First-principles data

r²SCAN gives TiCrSe₃ in P2₁/m a mean Bader charge (Cr) of 1.22 e, a mean Bader charge (Ti) of 1.60 e and a mean Bader charge (Se) of -0.94 e.

LDA gives TaTiAl10 in R-3 a density of states within about 0.4 eV of the Fermi level of 0.458 states/eV per atom.

r2SCAN with HSE06 band edges predicts that an O vacancy in BiLaO₄ in C2/c (crystallographic site 8f, atomic coordinates (0.16, 0.29, 0.66)) (remark: further charges may be stable) has a transition level above valence band (+2/+1) of 1.28 eV, a transition level below conduction band (+2/+1) of 1.17 eV, a transition level above valence band (+1/0) of 1.38 eV and a transition level below conduction band (+1/0) of 1.07 eV.

r²SCAN predicts that WN2 in P6422 has an electron Frohlich coupling of 0.370, an electron polaron binding of 49 meV, an electron polaron mass of 0.33 m_e, a hole Frohlich coupling of 0.734 and a hole polaron binding of 98 meV.